Computed values

Compound	Space group	Method	Remark	Energy of formation [eV per atom]	lab value
Al₄RaS₇	No. 31	r²SCAN	-	-1.53	-
TiTa₂Sr₃O₉	No. 164	r2SCAN+D3(BJ)	-	-3.32	-
CaSiN2	I-42d	PBEsol	-	-1.39	-
Al₃CuRuFe	No. 139	LDA	doubtful: it includes the strain energy of another functional's geometry	-0.47	-
Ca5PtGa2	I4/mcm	r²SCAN	-	-0.53	-
Ti₂CaO₄	No. 88	r2SCANh	-	-3.23	-
Al₃AuCu₂Zr₃	No. 189	r²SCAN	-	-0.54	-
La₂S₃	No. 62	PBEsol	-	-2.25	formation enthalpy -1184.1 kJ/mol (rhomb, 298 K)